V$_3$Nb$_5$Al$_{16}$Li$_8$N$_{32}$ (space group P1) | SCAN | conventional cell volume (64 atoms) 705.9 Å³
CaBiO2Cl (space group I4mm) | HSE06+D3 | conventional cell volume 176.1 Å³ | number of atoms in the cell 10 | volume per atom 17.61 Å³
Ga$_2$BaO$_4$ (space group P6$_3$22) | SOGGA11 | conventional cell volume 241.5 Å³ | number of formula units Z 2
CdAg$_2$GeTe$_2$Se$_2$ (space group C2) | PET-OMAD-S (machine-learned potential) | conventional cell volume (Z = 2) 453.3 Å³ | volume per atom 28.33 Å³
PdAs$_2$ (space group Pa$\bar{3}$) | SevenNet-0 (machine-learned potential) | conventional cell volume 226.5 Å³ | number of formula units Z 4 | volume per atom 18.87 Å³
YNi2Cu3 (space group Imm2) | PBEsol | conventional cell volume (12 atoms) 160.3 Å³ | volume per atom 13.36 Å³
VMg$_2$Se$_4$F (space group P2$_1$) | r²SCAN+rVV10 | conventional cell volume (Z = 8) 1337 Å³ | volume per atom 20.89 Å³
Hf$_3$As$_3$Te (space group I$\bar{4}$3m) | r2SCAN | conventional cell volume (Z = 8) 1270 Å³
BeSO4 (space group Pc) | PBE0 | conventional cell volume (12 atoms) 142.9 Å³
TaBiCs$_2$O$_6$ (space group Fm$\bar{3}$m) | HSE06 | conventional cell volume (Z = 4) 584.0 Å³
TaIr7 (space group Fm-3m) | HSEsol | conventional cell volume 450.5 Å³ | number of formula units Z 4
Ca2RhC2 (space group P-3m1) | r2SCAN | conventional cell volume 91.25 Å³ | number of atoms in the cell 5
Cs2H2S (space group C2/c) | PET-MAD-S 1.6 (machine-learned potential) | conventional cell volume (20 atoms) 558.1 Å³
CaMg$_3$ (space group P6$_3$/mmc) | PET-MAD-S 1.6 (machine-learned potential) | conventional cell volume (Z = 2) 215.1 Å³ | volume per atom 26.88 Å³
KRbLaYTe4 (space group P2/m) | r²SCAN+D3(BJ)-ATM | conventional cell volume (8 atoms) 303.9 Å³
EuSi2 (space group P6/mmm) | SevenNet-0 (machine-learned potential) (remark: not the ground state) | conventional cell volume 62.44 Å³ | number of atoms in the cell 3
AlGa$_4$P$_2$As$_3$ (space group R3m) | PBEsol | conventional cell volume (hexagonal axes, 30 atoms) 649.9 Å³ | volume per atom 21.66 Å³
A-La$_2$O$_3$ | PET-OMAD-S (machine-learned potential) (remark: doubtful: it relaxed to a cell whose proportions differ from the given one's by over 8%) | conventional cell volume (5 atoms) 79.19 Å³
HfZr9In2 (space group Pmmm) | r2SCAN | conventional cell volume 272.3 Å³ | number of atoms in the cell 12
GeSc$_2$Se$_2$Te$_2$ (space group Imm2) | PBE | conventional cell volume 374.1 Å³ | number of atoms in the cell 14
Ga$_2$AgCuSe$_2$Te$_2$ (space group P1) | PET-OMat-S (machine-learned potential) | conventional cell volume (8 atoms) 215.5 Å³ | volume per atom 26.94 Å³
HfSnN2F2 (space group P-4m2) | PBEsol | conventional cell volume (Z = 1) 70.49 Å³
Cd$_2$Cu$_2$Ba$_2$Te$_5$ (space group P1) | r2SCAN | conventional cell volume (22 atoms) 702.4 Å³ | volume per atom 31.93 Å³
YSeF (space group P6$_3$/mmc) | r2SCAN | conventional cell volume (18 atoms) 445.3 Å³ | volume per atom 24.74 Å³